Calculations on tetragonal Sr₂AuAl₇ (P4mm) with r2SCAN meta-GGA yield a bulk elastic modulus of 66 GPa. Calculations on cubic In₄SnTe₄ (Pa-3) with DFT (PBEsol) yield a V/N of 33.3 Å3/atom. With r²SCAN + spin-orbit coupling, we obtain for electrons in orthorhombic InSbS₃ (Pnma) a 300 K Seebeck coefficient when doped to 1e+18 carriers per cubic centimeter of -458 uV/K, a 300 K Seebeck coefficient when doped to 1e+19 carriers per cubic centimeter of -263 uV/K, a 300 K Seebeck coefficient when doped to 1e+20 carriers per cubic centimeter of -96 uV/K and a 300 K Seebeck coefficient when doped to 1e+21 carriers per cubic centimeter of -21 uV/K. With PBEsol + spin-orbit coupling, we obtain for orthorhombic Ba₂IrO₃ (Immm) a bulk resistivity at room temperature of 16.0 μΩ-cm. With r2SCAN meta-GGA, we obtain for orthorhombic Zr₂O₃ (Pnma) an E above hull of 49 meV atom⁻¹, an energy of cohesion of 7.34 eV/atom and a calculated density of 6.86 g/cm^3. With r2SCAN meta-GGA, we obtain for tetragonal CoAu₃Zn₄ (P4/mmm) a bulk elastic modulus of 135 GPa. With optB88-vdW, we obtain for MnIrCoGe (F-43m) a formation enthalpy of -0.18 eV/atom. With r2SCAN meta-GGA, we obtain for the (11-20) facet of rhombohedral Zn₃Ge₅Re₄O₆N₁₀ (R3m) a surface energy γ of 2.01 J m-2. Calculations on InAs3Se6 (P21/m) with a photodiode's simulation (drift-diffusion, with HSE06's gap and carriers and r²SCAN+rVV10's spectrum) yield a photodiode f_3dB of 2.13 GHz, a product of 3 dB bandwidth and QE of 1.88 GHz, a saturation current density J_sat of 751.3 A/cm² and a QE at 980 nm of 88 %. Calculations on a random alloy of BiSb₃GeTe₇ (P-3m1) with HSE06 hybrid DFT yield a calculated E_g of 0.66 eV. With r2SCAN meta-GGA, we obtain for hexagonal Sc₃CoIn₃Ge₂ (P-62m) an average Bader charge of Sc of 1.50 e, an average Bader charge of Co of -0.97 e, an average Bader charge of In of -0.15 e and an average Bader charge of Ge of -1.54 e. Calculations on CrSnO2 (P63/mmc) (at 600 K) with r²SCAN+U yield a frequency at which the normalised accumulated lattice thermal conductivity for 100 nm crystallites reaches 50% of 179 cm^-1 and a frequency at which the normalised accumulated lattice thermal conductivity for 100 nm crystallites reaches 90% of 311 cm^-1.